Simulation summary

DFT (r2SCAN) gives the trigonal MgCd₄O₅ (101̄1) surface (P3m1, trigonal) (remark: may be polar) a γ_surf of 1.00 J m-2.
r2SCAN+rVV10 gives monoclinic Sn₂O₃ (C2/m, monoclinic) a computed E_g^dir (with SOC) of 2.16 eV.
r2SCAN+rVV10 predicts that rhombohedral YbOCl (R3̄m, rhombohedral) has a K/G of 1.88, a P-wave velocity V_P of 3.36 km/s, a speed of sound (transverse waves) of 1.88 km/s, an average elastic wave velocity v_m of 2.09 km/s, a Debye temperature T_D of 236 K and a κ_ph,min of 0.57 W m⁻¹ K⁻¹.
DFT (r2SCAN) gives tetragonal Rh₂Pt₃ (I4/mmm, tetragonal) a fractional change in magnetic moment per fractional change in volume of 4.39 and a bulk modulus B of 261 GPa.
HSE06+SOC predicts that p-type transport in monoclinic Sn₃O₄ (P2₁/c, monoclinic) has a peak relaxation-time-normalized power factor at 300 K of 19 ×10¹⁰ W/(m K² s), a peak relaxation-time-normalized power factor at 600 K of 40 ×10¹⁰ W/(m K² s) and a peak relaxation-time-normalized power factor at 900 K of 54 ×10¹⁰ W/(m K² s).
hybrid DFT (HSE06) predicts that orthorhombic Mn₂P₄O₁₃ (C222₁, orthorhombic) has a computed bandgap energy of 3.30 eV.
DFT (r2SCAN) gives hexagonal Ir₆Ga₃Sn₂B₂ (P6̄2m, hexagonal) a compression modulus of 208 GPa.
DFT (r2SCAN) predicts that orthorhombic MgPtZn (Cmcm, orthorhombic) has an elastic constant C44 of 28.3 GPa, an elastic constant C55 of 57.6 GPa and an elastic constant C66 of 36.7 GPa.